Simulation summary

Ba3Sr8Ca3 in C2/m by r2SCAN → log moment slope with log volume -0.34, hydrostatic bulk modulus 11.2 GPa
trigonal Co2RhIr2 in P-3m1, no. 164 by r2SCAN → log moment slope with log volume 0.75, hydrostatic bulk modulus 284 GPa